La2YZrO (P4/mmm, No. 123) by r2SCAN+rVV10 → net magnetization 0.00 μB per atom